Calculated properties

According to r2SCAN, hexagonal SnZn<sub>2</sub>Sr<sub>2</sub>Si [P-6m2] has a reflection dip wavelength λ<sub>dip</sub> of 430 nm and a reflectance at the dip minimum of 36 %.
According to r2SCAN, orthorhombic HfSc [Pmmn] has a reflection dip wavelength λ<sub>dip</sub> of 670 nm and a reflectance at the dip minimum of 48 %.
At the r2SCAN level, tetragonal Pd<sub>6</sub>NbSb [P4/mmm] shows a reflection dip wavelength λ<sub>dip</sub> of 440 nm and a reflectance at the dip minimum of 55 %.
At the r2SCAN level, monoclinic Sn<sub>2</sub>InPd<sub>3</sub> [P2<sub>1</sub>/m] shows a reflection dip wavelength λ<sub>dip</sub> of 520 nm and a reflectance at the dip minimum of 54 %.
According to r2SCAN, gersdorffite-P213 (nickel arsenide sulfide) has a reflection dip wavelength λ<sub>dip</sub> of 580 nm and a reflectance at the dip minimum of 42 %.
At the r2SCAN level, SrMg4Pd [Pmma] shows a reflection dip wavelength λ<sub>dip</sub> of 630 nm and a reflectance at the dip minimum of 66 %.
At the r2SCAN level, tetragonal Ag<sub>2</sub>SrSi<sub>2</sub> [P4/nmm] shows a reflection dip wavelength λ<sub>dip</sub> of 440 nm and a reflectance at the dip minimum of 28 %.
According to r2SCAN, tetragonal Ag<sub>2</sub>Pd<sub>9</sub>Hf [P4/mmm] has a reflection dip wavelength λ<sub>dip</sub> of 530 nm and a reflectance at the dip minimum of 54 %.
According to r2SCAN, cubic Ni<sub>3</sub>TaSe<sub>4</sub> [P-43m] has a reflection dip wavelength λ<sub>dip</sub> of 660 nm and a reflectance at the dip minimum of 18 %.
According to r2SCAN, tetragonal Al<sub>5</sub>PtMg [P4/mmm] has a reflection dip wavelength λ<sub>dip</sub> of 720 nm and a reflectance at the dip minimum of 71 %.
At the r2SCAN level, tetragonal Ni<sub>2</sub>SrAs<sub>2</sub> [P4/nmm] shows a reflection dip wavelength λ<sub>dip</sub> of 460 nm and a reflectance at the dip minimum of 24 %.
According to r2SCAN, Sr4Mg3 [I4/mmm] has a reflection dip wavelength λ<sub>dip</sub> of 400 nm and a reflectance at the dip minimum of 54 %.
According to r2SCAN, HfAgGe [I4/mmm] has a reflection dip wavelength λ<sub>dip</sub> of 420 nm and a reflectance at the dip minimum of 42 %.
According to r2SCAN, ScMgIr2Ga2 [P-3m1] has a reflection dip wavelength λ<sub>dip</sub> of 460 nm and a reflectance at the dip minimum of 48 %.
At the r2SCAN level, cubic CsPo<sub>2</sub>O<sub>6</sub> [Fd-3m] shows a reflection dip wavelength λ<sub>dip</sub> of 720 nm and a reflectance at the dip minimum of 4 %.
At the r2SCAN level, orthorhombic WTa<sub>11</sub> [Cmmm] shows a reflection dip wavelength λ<sub>dip</sub> of 560 nm and a reflectance at the dip minimum of 38 %.
At the r2SCAN level, tetragonal Pd<sub>2</sub>NiMn [P4/mmm] shows a reflection dip wavelength λ<sub>dip</sub> of 660 nm and a reflectance at the dip minimum of 52 %.
According to r2SCAN, YZr2Rh2 [I4/mmm] has a reflection dip wavelength λ<sub>dip</sub> of 500 nm and a reflectance at the dip minimum of 42 %.
At the r2SCAN level, cubic Ga<sub>4</sub>Rh<sub>4</sub>Sr<sub>3</sub> [I-43m] shows a reflection dip wavelength λ<sub>dip</sub> of 480 nm and a reflectance at the dip minimum of 38 %.
According to r2SCAN, tetragonal Ir<sub>2</sub>Zr<sub>2</sub>Ca [I4/mmm] has a reflection dip wavelength λ<sub>dip</sub> of 390 nm and a reflectance at the dip minimum of 37 %.
At the r2SCAN level, cubic Hf<sub>4</sub>N [Pm-3m] shows a reflection dip wavelength λ<sub>dip</sub> of 430 nm and a reflectance at the dip minimum of 45 %.
According to r2SCAN, C15 Cr<sub>2</sub>Nb [Fd-3m] has a reflection dip wavelength λ<sub>dip</sub> of 410 nm and a reflectance at the dip minimum of 55 %.
According to r2SCAN, tetragonal BiGa<sub>4</sub>Mg<sub>5</sub> [P4/mmm] has a reflection dip wavelength λ<sub>dip</sub> of 500 nm and a reflectance at the dip minimum of 47 %.
At the r2SCAN+rVV10 level, monoclinic La<sub>4</sub>SiAs<sub>2</sub>S [P2/m] shows a reflection dip wavelength λ<sub>dip</sub> of 540 nm and a reflectance at the dip minimum of 28 %.